First-principles data

In$_{5}$IrSr [#123] was studied in DFT (r2SCAN), where its conventional cell volume (7 atoms) equals 171.2 Å³.
matlockite-type bismuth(III) oxybromide was studied in rev-vdW-DF2, where its unit cell volume (6 atoms) equals 127.1 Å³.